Simulation summary

Task: estimate the r²SCAN result for V(Ti)⁰ in rutile titanium dioxide (P4_2/mnm, #136) (Ti-rich conditions).
Answer: unrelaxed defect formation energy 17.57 eV and total moment difference (final − initial) 2 Bohr magnetons

Task: estimate the r²SCAN result for V(Ta)⁰ in TaW7 (Im-3m, #229) (Ta-rich conditions).
Answer: unrelaxed defect formation energy 5.05 eV

Task: estimate the r2SCAN+rVV10 result for a neutral Bi vacancy in α-Bi2O2(SeO3) (Aem2) (site 4c at 0.38 0.25 0.47, Bi-rich).
Answer: unrelaxed defect formation energy 8.56 eV and total moment difference (final − initial) 1 Bohr magnetons

Q: What does r²SCAN give for V(In)⁰ in Ca19In8N7 (Fm-3m, #225) (In-rich conditions)?
A: The unrelaxed defect formation energy is 2.40 eV.